3R-MoSe2, under uniaxial strain of +1% in the [1-100] direction by DFT (LDA) => E_strained − E_unstrained 1.047 meV atom⁻¹, uniaxial tensile stress (negative in compression) 1.705 GPa
monoclinic AmCs4F10 (C2/m) by r2SCAN shifted to the HSE06 gap => theoretical onset energy in excess of the band gap Eg 0.80 eV, direct-transition absorption onset at α = 10 × 10⁴ cm⁻¹ 3.42 eV, direct absorption coefficient at 589 nm 0.00 per μm, theoretical maximum power conversion efficiency of a 0.5 μm thick solar cell from direct absorption 3.7 %